DFT results

Calculations on Cu2FeMo2O8 (copper iron molybdenum oxide) (space group P-1) with PBE+U yield a volume of the unit cell of 149.2 Å³, a number of atoms in the cell of 13 and a volume per atom of 11.48 Å³.
Calculations on CuSc2Ti8N8 (copper scandium titanium nitride) (space group C2) with r²SCAN yield a volume of the unit cell of 415.7 Å³ and a number of atoms in the cell of 38.
With r²SCAN, we obtain for Li2RhH2 (lithium rhodium hydride) (space group I4/mmm) a volume of the unit cell of 89.90 Å³, a number of atoms in the cell of 10 and a volume per atom of 8.990 Å³.
With GGA-PBE, we obtain for NbMoC2 (space group R-3m) a volume of the unit cell (hexagonal axes, Z = 3) of 129.8 Å³.